[PET-OMAD-S (machine-learned potential)] CuLaMgP2 [#156]: entropy (298.15 K) = 160.55 J/(mol K)
[PET-OMAD-S (machine-learned potential)] ordered ScSb0.5As0.5 [#166]: entropy (298.15 K) = 65.82 J/(mol K)
[DFT (r2SCAN)] BaSr3S4 [P4/mmm]: entropy (298.15 K) = 284.64 J/(mol K)
[DFT (r2SCAN)] MgGeN2 [#156]: entropy (298.15 K) = 59.32 J/(mol K)
[DFT (PBEsol)] TlInS2 [R3m]: entropy (298.15 K) = 161.72 J/(mol K)
[PET-OMAD-S (machine-learned potential)] B2AsP [P-4m2]: entropy (298.15 K) = 55.04 J/(mol K)
[DFT (PBEsol)] rhombohedral TiBaO3, under 16 GPa pressure: entropy (298.15 K) = 97.10 J/(mol K); vs observed: TiBaO3 (tetragonal, P4mm) at ambient pressure: standard entropy = 108 J/(mol K)
[DFT (PBEsol)] CuNiSb2 [#164]: entropy (298.15 K) = 150.24 J/(mol K)